First-principles data

[r2SCAN+rVV10] a-SnO2–In2O3–WO3–ZnO (57.8 mol% SnO2, 11.1 mol% In2O3, 20 mol% WO3, 11.1 mol% ZnO) (remark: a learned potential made the glass; this method failed its lab check; its conductivities tend to be low): diffuson thermal conductivity (Allen-Feldman) at 300 K = 0.676 W/m·K, α(300 K) = 0.287 mm²/s